First-principles data

crystal, space group, functional, result
Ti₃Ni₃Ge₂Si, P-6, optB88-vdW, volume of the unit cell 124.6 Å³; number of formula units Z 1
BST50, P4/mmm, CHGNet 0.3.0+D3(BJ) (machine-learned potential), volume of the unit cell (10 atoms) 124.5 Å³
In8N3As4Sb, P3m1, DFT (r2SCAN), volume of the unit cell (16 atoms) 383.8 Å³
TbSn3Bi5, P3m1, r²SCAN+rVV10, volume of the unit cell 290.8 Å³; number of formula units Z 1
mercuric oxide, F-43m, DFT (r2SCAN), unit-cell volume (8 atoms) 143.8 Å³
Na₄ZnP₂, R-3m, r²SCAN+rVV10, conventional cell volume (hexagonal axes) 514.7 Å³; number of formula units Z 3
Si₅Ge, P2₁, PET-OMat-S (machine-learned potential), conventional cell volume (Z = 2) 225.8 Å³
chromia, R32, r²SCAN+U, "volume of the conventional unit cell (hexagonal axes, 120 atoms) 1164 Å³"
PdAu₂Sn, Fm-3m, PET-OMat-S (machine-learned potential), conventional cell volume 298.8 Å³; number of atoms in the cell 16
NaYI₄, P2/m, DFT (r2SCAN), cell volume 250.7 Å³; number of formula units Z 1
PdNiGe₂, P2₁/m, MACE-MPA-0 (machine-learned potential), unit cell volume 121.2 Å³; number of formula units Z 2
WRuSi, P-62m, PET-OMat-S (machine-learned potential), volume of the conventional unit cell 127.4 Å³; number of formula units Z 3
SrRhZnSn₂, P4/nmm, DFT (r2SCAN), unit cell volume 232.7 Å³; number of atoms in the cell 10
Ba₂HfVS₆, P-3m1, DFT-PBE, unit cell volume 239.9 Å³; number of formula units Z 1
YScAlN₃, P3m1, SevenNet-0 (machine-learned potential), unit cell volume (6 atoms) 69.62 Å³
NaGe3P3, Pmc21, r²SCANh, unit-cell volume (14 atoms) 317.4 Å³
CdHfO3, R-3, DFT-PBEsol, "unit cell volume (hexagonal axes, 30 atoms) 390.7 Å³"
Ti₅TaIn₄, P4/mmm, DFT (r2SCAN), unit-cell volume 188.1 Å³; number of formula units Z 1
C20H19O4NS, P1, r²SCAN+D4, unit cell volume (Z = 1) 436.0 Å³
InSeO₃F, P-1, DFT-PBEsol, cell volume (12 atoms) 168.4 Å³
Cd2AsCl, R-3m, MACE-MPA-0 (machine-learned potential), "unit cell volume (hexagonal axes, Z = 3) 300.4 Å³"
Hf₃Te₂, I4/mmm, vdW-DF2, unit cell volume 279.2 Å³; number of atoms in the cell 10
cubic perovskite PbVO₃, -, PET-OMat-S (machine-learned potential), volume of the unit cell (Z = 1) 61.22 Å³; volume per atom 12.24 Å³
ordered Ga₀.₅Al₀.₅As, P3m1, DFT (r2SCAN), cell volume 273.9 Å³; number of atoms in the cell 12